Simulation summary

We ran HSE06+D3 on TaNbO4Cl2 [Pm, monoclinic] and found that its total spin moment is 0.00 μB per formula unit.
When Sc3Se [Pnma, orthorhombic] is calculated with DFT-r2SCAN, the total spin moment is 0.00 μB per formula unit.
When NbSnSb [Fmmm, orthorhombic] is calculated with DFT-r2SCAN, the magnetic moment is 0.00 μB per formula unit.
When TaMoCo4Al2 [P4/mmm, tetragonal] is calculated with WC (remark: another spin order may be lower), the net moment per formula unit is 4.38 μB.
When Mn5Cu [Cmmm, orthorhombic] is calculated with DFT-PBEsol, the net magnetic moment is 0.00 μB per formula unit.
When Ca2Rh5B4 [Fmmm, orthorhombic] is calculated with DFT-r2SCAN, the magnetic moment per formula unit is 0.00 μB.
We ran r2SCAN+rVV10 on NaZn4Sb3 [R-3m, rhombohedral] and found that its magnetic moment per formula unit is 0.00 μB.
When SnS [Immm, orthorhombic] is calculated with DFT-PBE, the net magnetic moment is 0.00 μB/formula unit.
We ran DFT-PBEsol on Mg15Hf48GeN16 [Fmm2, orthorhombic] and found that its net moment per formula unit is 0.00 μB.
When La2NdYPd4 [Cm, monoclinic] is calculated with rVV10+U (remark: another spin order may be lower), the net magnetisation per formula unit is 3.23 Bohr magnetons.
We ran BEEF-vdW on MnPd2 [C2/m, monoclinic] (remark: not the ground state) and found that its magnetic moment is 4.6 μB/formula unit.
When Cu3Mo2O8(OH)2 [P-1, triclinic] is calculated with DFT-r2SCAN, the magnetic moment is 0.00 μB per formula unit.